tetragonal Zn5Ti3 (I4/mmm, tetragonal) was studied in r²SCAN, where its unscreened plasma energy of free electrons equals 3.44 eV, its least unscreened plasma energy over polarisations equals 2.52 eV, its lowest plasmon equals 14.71 eV, its sunlight absorbed by an opaque piece equals 45 %, its daylight through a 10 nm film equals 24 % and its width of hyperbolic range equals 0.00 eV.

O vacancy in Sr6Pd5O15 (C2) (site 4c at 0.14 0.85 0.85) was studied in DD-RSH-CAM, where its transition level above valence band (+1/0) equals 1.43 eV, its transition level below conduction band (+1/0) equals 2.31 eV, its transition level above valence band (0/-1) equals 2.07 eV and its transition level below conduction band (0/-1) equals 1.67 eV.